Simulation summary

SrAu2O2 [I41/amd] was studied in DFT (r2SCAN), where its unit cell volume equals 350.6 Å³ and its number of formula units Z equals 4.
CsRu4GaAl2Ge [P4/nmm] was studied in r2SCAN+rVV10, where its volume of the unit cell (Z = 2) equals 320.8 Å³.
Within DFT (r2SCAN), WFePt6 [P4/mmm] is found to have a volume of the unit cell (8 atoms) of 119.9 Å³.
Within DFT (r2SCAN), CdHgTe2 [Pmc2_1] is found to have a cell volume V of 283.6 Å³, a number of atoms in the cell of 8 and a volume per atom of 35.45 Å³.